DFT results

Q: What does HSE06 give for BiMn7O12 (space group C2/m)?
A: The calculated E<sub>g</sub> (direct) is 0.75 eV.